Calculated properties

compound & symmetry & system & functional & energy of cleavage [J/m²] \\
\hline
2H-TaS2 & P63/mmc & sheet, 3 layers & r2SCAN+D3(BJ) & 0.45 \\
MgBrAt & C2/m, #12 & two-dimensional (2D) nanosheet, 2 layers & rVV10 & 0.27 \\